First-principles data

K2OsBr6 (space group C2/m), (001) surface, 11.9 Å film by HSE12 => calculated energy gap 1.91 eV
Sn$_2$PtS$_4$Se$_2$ (space group P3m1, #156) by DD-r²SCANH => calculated energy gap 1.15 eV
Y$_3$Ni$_7$B$_2$ (yttrium nickel boride) (space group R$\bar{3}$m, #166) by r²SCAN => Re ε$_r$ at 633 nm wavelength -2.5, dielectric loss factor ε″ at 633 nm wavelength 19
Ti-Sn-Bi compound TiSnBi (space group Fddd, #70) by r²SCAN => titanium electric field gradient (V$_{zz}$) -4.17 ×10²¹ V/m², quadrupole asymmetry parameter for titanium 0.46, absolute value of eQV_zz/h at the titanium nucleus 24.9 MHz, highest nuclear quadrupole resonance frequency of titanium 5.23 MHz, tin electric field gradient (V$_{zz}$) -31.8 ×10²¹ V/m², quadrupole asymmetry parameter for tin 0.42